Computed values

the RPA on formation and cohesion (on r2SCAN's orbitals) predicts that Cr5Ga in P-3m1 has a ΔE_f^RPA of -0.038 eV atom⁻¹ and an E_coh (RPA) of 3.51 eV atom⁻¹. the RPA on formation and cohesion (on r2SCAN's orbitals) gives NaSbI4 in P2/c a ΔE_f^RPA of -0.69 eV atom⁻¹ and an E_coh (RPA) of 2.10 eV atom⁻¹. the RPA on formation and cohesion (on r2SCAN's orbitals) gives rock-salt SnTe (remark: from white Sn) a ΔE_f^RPA of -0.30 eV atom⁻¹. In experiments on it, the formation enthalpy is -60.7 kJ/mol (298 K).